First-principles data

## non-crystalline Nb0.4Hf0.3La0.2Ti0.1Ox
r2SCAN+rVV10 results
remark: a learned potential made the glass; this method failed its lab check; its conductivities tend to be low
diffuson thermal conductivity (Allen-Feldman) at room temperature: 0.765 W/mK
thermal diffusivity (300 K): 0.330 mm²/s

## non-crystalline Te0.74Si0.26
r2SCAN+rVV10 results
remark: a learned potential made the glass; this method failed its lab check; its conductivities tend to be low
diffuson thermal conductivity (Allen-Feldman) at room temperature: 0.118 W/mK
thermal diffusivity (300 K): 0.109 mm²/s